{"compound": "trigonal ordered ReS0.5Te1.5", "space_group": "P-3m1", "method": "r2SCAN+rVV10", "calculated energy gap [eV]": 0.00}
{"compound": "monoclinic C11H20N2O2", "space_group": "Pc", "method": "DFT-HSE06", "calculated energy gap [eV]": 6.02}
{"compound": "orthorhombic SbY2Zn", "space_group": "Amm2", "method": "r2SCAN+rVV10", "calculated energy gap [eV]": 0.00}
{"compound": "MgGa2Te4", "space_group": "C2", "method": "TASK", "calculated energy gap [eV]": 2.38}
{"compound": "trigonal ordered Si1.5Sn0.5C", "space_group": "P3m1", "system": "+0.75% biaxial strain in the (0001) plane", "method": "DFT-HSE06", "calculated energy gap [eV]": 0.00}
{"compound": "CsKPdH2", "space_group": "I4mm", "system": "(110) surface, 9.0 Å film", "method": "HSEsol", "calculated energy gap [eV]": 1.87}
{"compound": "monoclinic Au2BaGeS2Se2", "space_group": "C2", "method": "DFT-HSE06", "calculated energy gap [eV]": 1.41}
{"compound": "orthorhombic La2S5Zr", "space_group": "Pnma", "system": "on the r2SCAN structure", "method": "r2SCANh", "calculated energy gap [eV]": 1.96}
{"compound": "trigonal Au2BiCs2", "space_group": "P-3m1", "method": "r2SCANh", "calculated energy gap [eV]": 1.91}
{"compound": "hexagonal B6HfV2", "space_group": "P6/mmm", "method": "DFT-r2SCAN", "calculated energy gap [eV]": 0.00}
{"compound": "orthorhombic Ag3CsDy2Te5", "space_group": "Cmcm", "method": "r2SCAN+rVV10", "remark": "4f levels left out", "calculated energy gap [eV]": 1.27}
{"compound": "α-CO", "space_group": "P213", "method": "RS-DDH", "calculated energy gap [eV]": 12.09}
{"compound": "hexagonal Al2CrHf6", "space_group": "P-62m", "method": "DFT-r2SCAN", "calculated energy gap [eV]": 0.00}
{"compound": "B4SbAsP2", "space_group": "Pm", "system": "1 + 1 superlattice", "method": "MS2", "calculated energy gap [eV]": 0.63}
{"compound": "orthorhombic B2CU", "method": "DFT-r2SCAN", "calculated energy gap [eV]": 0.00, "measured": "B2CU (β, rhombohedral, R-3m): band gap 0 eV (a metal, no gap)"}
{"compound": "tetragonal ordered AlP0.4Sb0.6", "space_group": "I-4m2", "method": "DFT-HSE06", "calculated energy gap [eV]": 1.31}
{"compound": "hexagonal Pd5Ru", "space_group": "P-62m", "method": "DFT-HSE06", "calculated energy gap [eV]": 0.00}
{"compound": "trigonal Ga12PoS11", "space_group": "P31m", "method": "HSE06+D3", "calculated energy gap [eV]": 2.03}
{"compound": "orthorhombic IrPSi", "space_group": "Pmn21", "system": "+0.75% biaxial strain in the (010) plane", "method": "HSEsol", "calculated energy gap [eV]": 0.54}
{"compound": "tetragonal Bi2O2Sr5", "space_group": "P4/mmm", "method": "GW (G0W0 from r2SCAN)", "calculated energy gap [eV]": 1.71}
{"compound": "NdSb", "space_group": "Fm-3m", "method": "r2SCAN+rVV10", "remark": "4f levels left out", "calculated energy gap [eV]": 0.00}
{"compound": "trigonal MnO8Re2", "space_group": "P-3m1", "method": "CAM-B3LYP", "remark": "not the ground state", "calculated energy gap [eV]": 6.42}
{"compound": "orthorhombic Mg2SSe3Zn2", "space_group": "Fmm2", "system": "3 + 3 superlattice", "method": "r2SCAN50", "calculated energy gap [eV]": 5.47}
{"compound": "monoclinic O5Te2", "space_group": "P21", "method": "DD-r2SCANH with spin-orbit coupling", "calculated energy gap [eV]": 4.14}
{"compound": "monoclinic F2KO2", "space_group": "C2/m", "method": "DFT-HSE06", "calculated energy gap [eV]": 2.30}
{"compound": "tetragonal NbPt", "space_group": "P4/mmm", "method": "r2SCAN+SOC", "calculated energy gap [eV]": 0.00, "measured": "NbPt (phase not stated): band gap 0 eV (a metal, no gap)"}
{"compound": "trigonal GeLiSbSe3", "space_group": "P3m1", "method": "DFT-HSE06", "calculated energy gap [eV]": 0.96}
{"compound": "tetragonal Bi2O2Se", "space_group": "I4/mmm", "system": "+1.5% uniaxial strain along [001], other dimensions held", "method": "DFT-PBEsol", "calculated energy gap [eV]": 0.44}
{"compound": "monoclinic SnCl4·5H2O", "space_group": "C2/c", "method": "r2SCAN+rVV10", "calculated energy gap [eV]": 3.97}
{"compound": "orthorhombic RhTa", "space_group": "Pnma", "method": "HSE12s+SOC", "calculated energy gap [eV]": 0.00, "measured": "RhTa (phase not stated): band gap 0 eV (a metal, no gap)"}
{"compound": "tetragonal ClNU", "space_group": "P4/nmm", "system": "+2% uniaxial strain along [001]", "method": "DFT-r2SCAN", "remark": "doubtful", "calculated energy gap [eV]": 0.00}
{"compound": "tetragonal N2ScY", "space_group": "P4/mmm", "method": "DFT-HSE06", "calculated energy gap [eV]": 0.99}